[PET-MAD-S 1.6 (machine-learned potential)] LaLi2LuTe4 (P2/m): lowest zone-center optical phonon frequency (negative if imaginary) = 43.23 cm^-1
[r2SCAN+D4] YHf (P4/nmm): net magnetic moment μ = 0.0 Bohr magnetons per atom
[a dielectric-dependent hybrid+SOC] BaTiO3/Sr0.5Pb0.5Sn0.75Ti0.25O3 on Sr0.5Pb0.5Sn0.75Ti0.25O3(001) (remark: this method failed a lab check: barrier for electrons): conduction band offset Ec(Sr0.5Pb0.5Sn0.75Ti0.25O3) − Ec(BaTiO3) = 1.200 eV
[DFT (r2SCAN)] Ti2TaCo3 (P4/mmm): imaginary part of the interband dielectric function at 0.5 eV = 49, imaginary part of the interband dielectric function at 0.75 eV = 30, imaginary part of the interband dielectric function at 1 eV = 20, imaginary part of the interband dielectric function at 1.25 eV = 16, imaginary part of the interband dielectric function at 1.5 eV = 16, imaginary part of the interband dielectric function at 2 eV = 19
[DFT (r2SCAN)] ordered ZnGe0.5Si0.5P2(001) surface (I-4), a half layer of P termination above ZnSi, from the bulk band edges: valence band maximum below the vacuum level = 5.8 eV
[r2SCAN+U] Ni2O7Y2 (Fd-3m): formation energy = -2.2 eV atom⁻¹
[DFT (r2SCAN)] HfNSc (P3m1) (remark: the magnetic order is undecided): net magnetic moment μ = 0.1 Bohr magnetons per atom
[DFT (r2SCAN)] AcPdPt2Ga2 (P-3m1): per-atom electron population of the occupied Ac(6d) states = 2.0, occupied Ac 6d band center relative to the Fermi level = -2.92 eV, per-atom electron population of the occupied Ac(5f) states = 0.4, occupied Ac 5f band center relative to the Fermi level = -2.75 eV, per-atom electron population of the occupied Pd(4d) states = 9.3, occupied Pd 4d band center relative to the Fermi level = -3.11 eV
[DFT (r2SCAN)] AgPdTe2 (Pmma): per-atom electron population of the occupied Te(5p) states = 4.3, occupied Te 5p band center relative to the Fermi level = -3.44 eV
[DFT (LDA)] ordered PdAl0.5Ga0.5 (P4/mmm): lowest zone-center optical phonon frequency (negative if imaginary) = 87.21 cm^-1
[r2SCAN+rVV10] Al2Cl8Cu (P21/c): vibrational Helmholtz free energy at 50 K = 37 meV atom⁻¹, vibrational Helmholtz free energy at 100 K = 32 meV atom⁻¹, vibrational Helmholtz free energy at 200 K = 12 meV atom⁻¹, vibrational Helmholtz free energy at 298 K = -19 meV atom⁻¹, vibrational Helmholtz free energy at 600 K = -154 meV atom⁻¹, vibrational Helmholtz free energy at 1000 K = -392 meV atom⁻¹
[r2SCAN+rVV10 and r2SCAN] Cu2SiTe3 (Cc): Fröhlich polaron constant α of conduction electrons = 0.064, electron polaron binding energy = 1.9 meV, polaron effective mass m*p (electron) = 0.29 m₀, Fröhlich α (holes) = 0.066, hole polaron stabilization energy = 2.0 meV, average LO phonon energy = 29 meV
[DFT (r2SCAN)] Sc3Sn7 (Cmmm): CIELAB lightness = 84, a* (CIELAB colour) = 1, CIELAB b* (+ yellow, − blue) = 0.00, colour coordinate C* (CIELAB) = 1
[DFT (r2SCAN)] D022 Ga3Hf (I4/mmm): axial strain εa (%) at a volume strain of 1% = 0.31, Δc/c (%) per 1% ΔV/V = 0.38
[r2SCAN+rVV10] BaH2O4Sn2 (P21/m): b-axis hole effective mass = 1.2 m₀, hole effective mass perpendicular to the bc plane = 1.6 m₀, effective hole mass along the crystallographic c axis = 6.8 m₀
[r2SCAN+U] AgFeO6Pb2Sr2 (Pnc2): bulk modulus K = 80 GPa
[the RPA on formation and cohesion (on r2SCAN's orbitals)] Mg2NSn (P63/mmc): cohesive energy in the random-phase approximation = 3.28 eV atom⁻¹
[HISS] C7H8N4Te (P21), -1% (010) biaxial strain: calculated lowest direct bandgap = 2.673 eV
[r2SCAN+rVV10 with HSE06 band edges] Zn2TeSe (P-4m2), Li on Zn's site, in the growth that favours it most: midgap formation energy = 0.07 eV
[DFT (r2SCAN)] HfRh5Ga4 (P4/mmm): Hf 5d partial density of states at the Fermi level per eV per Hf atom = 0.60, Rh 4d partial density of states at the Fermi level per eV per Rh atom = 0.30, Ga 4s partial density of states at the Fermi level per eV per Ga atom = 0.043, Ga 4p partial density of states at the Fermi level per eV per Ga atom = 0.10
[r2SCAN+rVV10] BrLa2Tc2 (P63/mmc): reflectivity (450 nm) = 42 %, reflectivity (550 nm) = 44 %, reflectivity (633 nm) = 46 %, reflectivity (650 nm) = 48 %
[r2SCAN with HSE06 band edges] MgNa6S4 (P63mc), V(Mg), at the chemical potential limit most favorable to the defect (remark: further charges may be stable): formation energy at the VBM for charge state +4 = 0.51 eV, formation energy at the VBM for charge state +3 = 0.43 eV, formation energy at the VBM for charge state +2 = 0.31 eV, formation energy at the VBM for charge state +1 = 1.36 eV, formation energy at the VBM for charge state 0 = 2.15 eV, formation energy at the VBM for charge state -1 = 3.64 eV
[DFT (r2SCAN)] Ag3Sn2Si3P6 (I-43m): density of states effective mass for electrons = 0.98 m₀, effective density of states for electrons at T = 300 K = 2.4e+19 per cm³, energy difference between the first and second conduction bands = 0.09 eV, hole eff. mass = 0.72 m₀, mdh* = 5.6 m₀, Nv at 300 K = 3.3e+20 per cm³
[DFT (r2SCAN)] AlAs, (O(As)–O(As)) defect complex (remark: the host may rearrange around O_As–O_As(0)): binding energy Eb (positive means attraction) for O(As)^{×} + O(As)^{×} ⇌ (O(As)-O(As))^{×} = 1.58 eV